WMoS<sub>3</sub>Te (Pmn2<sub>1</sub>) by PBE+D3(BJ) => unit cell volume 229.4 Å³, number of formula units Z 2
TaPd<sub>2</sub>Zn (P4/mmm) by HISS => volume of the conventional unit cell (4 atoms) 59.87 Å³, volume per atom 14.97 Å³
Ba<sub>2</sub>CuOsO<sub>6</sub> (I4/mmm) by r²SCAN => cell volume V (Z = 2) 266.6 Å³, volume per atom 13.33 Å³
Sr2CdAs2 (Cmc21) by r²SCAN+rVV10 => cell volume 570.4 Å³, number of formula units Z 4
titanium diselenide (P4<sub>2</sub>/mnm) by r²SCAN => unit cell volume 136.5 Å³, number of atoms in the cell 6
Ag<sub>6</sub>GeWS<sub>8</sub> (Pm) by PET-OMat-S (machine-learned potential) => unit cell volume (Z = 1) 375.3 Å³
SnGe2SeTe2 (P3m1) by PET-OMat-S (machine-learned potential) => volume of the conventional unit cell 171.2 Å³, number of atoms in the cell 6
Cu2BiGaO4 (P-3m1) by LDA => unit cell volume 107.2 Å³, number of formula units Z 1, volume per atom 13.40 Å³
Ti<sub>2</sub>FeCoAl<sub>8</sub> (I4/mmm) by GGA-PBEsol => volume of the conventional unit cell (24 atoms) 339.6 Å³, volume per atom 14.15 Å³
ZnO (P42/mnm) by LDA => unit cell volume 96.34 Å³, number of formula units Z 4
TlAuF4 (P4/m) by r²SCAN => volume of the unit cell (6 atoms) 118.6 Å³
PbNaO<sub>2</sub> (P4/mmm) by rSCAN => conventional cell volume (Z = 1) 54.81 Å³, volume per atom 13.70 Å³